{"formula": "tetragonal Sc₆MgAl₂", "sg": "#136", "xc": "r2SCAN", "Sc-3d N(EF) per eV per Sc atom": 0.97, "Al-3p N(EF) per eV per Al atom": 0.32}
{"formula": "orthorhombic SrMgGa₂Si", "sg": "#44", "xc": "r2SCAN", "Sr-4d N(EF) per eV per Sr atom": 0.23, "Ga-4s N(EF) per eV per Ga atom": 0.072, "Ga-4p N(EF) per eV per Ga atom": 0.25, "Si-3p N(EF) per eV per Si atom": 0.18}
{"formula": "trigonal Ru₆Cu₃Sb₈", "sg": "#164", "xc": "r2SCAN", "Ru-4d N(EF) per eV per Ru atom": 0.81, "Cu-3d N(EF) per eV per Cu atom": 0.29, "Sb-5s N(EF) per eV per Sb atom": 0.048, "Sb-5p N(EF) per eV per Sb atom": 0.20}
{"formula": "La2ZrPt4Ge3", "sg": "P-4m2", "xc": "r2SCAN", "La-5d N(EF) per eV per La atom": 0.72, "La-4f N(EF) per eV per La atom": 0.12, "Zr-4d N(EF) per eV per Zr atom": 1.17, "Pt-5d N(EF) per eV per Pt atom": 0.33, "Ge-4s N(EF) per eV per Ge atom": 0.062, "Ge-4p N(EF) per eV per Ge atom": 0.40}
{"formula": "tetragonal Mn₂RuPt₉", "sg": "#123", "xc": "r2SCAN", "Mn-3d N(EF) per eV per Mn atom": 0.11, "Ru-4d N(EF) per eV per Ru atom": 0.84, "Pt-5d N(EF) per eV per Pt atom": 0.71}
{"formula": "Ba2B12H12", "sg": "Fm-3", "xc": "r2SCAN", "Ba-5d N(EF) per eV per Ba atom": 2.50, "B-2p N(EF) per eV per B atom": 0.32, "H-1s N(EF) per eV per H atom": 0.033}
{"formula": "Ca2MnPt2", "sg": "Immm", "xc": "r2SCAN", "Ca-3d N(EF) per eV per Ca atom": 0.32, "Mn-3d N(EF) per eV per Mn atom": 0.36, "Pt-5d N(EF) per eV per Pt atom": 0.14}
{"formula": "CaYGa", "sg": "Cmcm", "xc": "r2SCAN", "Ca-3d N(EF) per eV per Ca atom": 0.52, "Y-4d N(EF) per eV per Y atom": 0.91, "Ga-4s N(EF) per eV per Ga atom": 0.014, "Ga-4p N(EF) per eV per Ga atom": 0.25}